Nd$_{2}$As$_{4}$O$_{9}$ in P-1 / r2SCAN meta-GGA / hole eff. mass (7° from ab-plane normal) 1.0 m0 / hole effective mass m$_{h}$* at 5° from the b* axis 5.0 m0 / m$_{h}$ at 4° to [100] 5.4 m0
Sr$_{3}$MoN$_{4}$ in Pmn2$_{1}$ / r2SCAN meta-GGA / b-axis hole effective mass 1.9 m0 / m*$_{h}$,a 3.1 m0 / c-axis hole effective mass 4.2 m0
Ac2GeI2 in R-3m / r2SCAN+rVV10 / in-plane (ab) hole effective mass 0.63 m0 / c-axis hole effective mass 21 m0
SrCaCr2O8 in I-4m2 / r2SCAN meta-GGA / in-plane (ab) hole effective mass 4.3 m0 / c-axis hole effective mass 10 m0
YSbTe in Pnma / r2SCAN+rVV10 / b-axis hole effective mass 0.24 m0 / m*$_{h}$,a 0.26 m0 / c-axis hole effective mass 1.8 m0
MnFe$_{2}$I$_{6}$Br$_{2}$ in P-3 / r2SCAN+U+rVV10 / in-plane (ab) hole effective mass 1.0 m0
NaEr(PO$_{4}$)F in C2/m / r2SCAN meta-GGA / hole eff. mass (19° from ab-plane normal) 3.6 m0 / b-axis hole effective mass 12 m0 / m$_{h}$ at 19° to [100] 15 m0
CsAcNb$_{2}$O$_{7}$ in P4/mmm / r2SCAN meta-GGA / in-plane (ab) hole effective mass 1.7 m0
MnSeO3 in P21/c / r2SCAN+U / m$_{h}$ at 3° to [100] 10 m0 / b-axis hole effective mass 43 m0
Cs2CeI4Br2 in C2/m / r2SCAN+rVV10 / b-axis hole effective mass 0.64 m0 / c-axis hole effective mass 0.87 m0 / m$_{h}$* normal to the bc plane 32 m0
Pb$_{3}$(AsO$_{4}$)Br$_{3}$ in R3m / r2SCAN+rVV10 / in-plane (ab) hole effective mass 6.9 m0 / c-axis hole effective mass 1.6 m0
Ra(OH)Cl·2H$_{2}$O in P4/nmm / r2SCAN+rVV10 / in-plane (ab) hole effective mass 4.4 m0
BaCu(CO3)F2 in Pbcm / r2SCAN meta-GGA / m*$_{h}$,a 1.1 m0 / b-axis hole effective mass 5.0 m0
Sr$_{3}$GaN$_{3}$ in P6$_{3}$/m / r2SCAN meta-GGA / in-plane (ab) hole effective mass 12 m0 / c-axis hole effective mass 0.69 m0
Pt$_{3}$V$_{2}$Se$_{8}$ in Pbam / r2SCAN meta-GGA / c-axis hole effective mass 1.0 m0 / m*$_{h}$,a 1.6 m0 / b-axis hole effective mass 2.3 m0
Na$_{3}$Er$_{2}$SbTe$_{6}$ in C2/m / r2SCAN+rVV10 / m$_{h}$ at 6° to [100] 0.57 m0 / b-axis hole effective mass 0.85 m0 / hole eff. mass (6° from ab-plane normal) 3.1 m0
KBSe4 in C2/c / r2SCAN+rVV10 / hole effective mass along [101] 0.60 m0 / hole effective mass along [10−1] 1.4 m0 / b-axis hole effective mass 7.5 m0
Tl$_{2}$PrNdS$_{4}$ in P2/m / r2SCAN+rVV10 / effective mass of holes along c* 0.23 m0 / b-axis hole effective mass 0.49 m0 / m*$_{h}$,a 0.49 m0
NaAgCa2Br6 in R3 / r2SCAN+rVV10 / in-plane (ab) hole effective mass 12 m0 / c-axis hole effective mass 4.5 m0
Ga$_{2}$SbTe$_{4}$Cl$_{7}$ in P2$_{1}$/c / r2SCAN+rVV10 / m*$_{h}$,a 0.63 m0 / effective mass of holes along c* 19 m0 / b-axis hole effective mass 39 m0
Cs$_{2}$NpTa$_{3}$O$_{12}$ in R-3m / r2SCAN meta-GGA / in-plane (ab) hole effective mass 2.1 m0 / c-axis hole effective mass 11 m0
K$_{2}$PbTe$_{3}$O$_{12}$ in R-3m / r2SCAN meta-GGA / in-plane (ab) hole effective mass 9.1 m0 / c-axis hole effective mass 2.8 m0
RbKRhF$_{6}$ in P3m1 / r2SCAN meta-GGA / in-plane (ab) hole effective mass 10 m0
Cs2UAs2S6 in C2/m / r2SCAN+rVV10 / b-axis hole effective mass 0.95 m0 / m$_{h}$ at 2° to [001] 1.3 m0 / hole mass 2° off the bc-plane normal 12 m0